Simulation summary

Compound  Functional  Valence offset (film less substrate) [eV]  Conduction offset (film less substrate) [eV]
MgWO4(010)/CuInS2(101) interface, lattice match 2  r2SCAN+rVV10 with HSE06 band edges  -2.44  1.19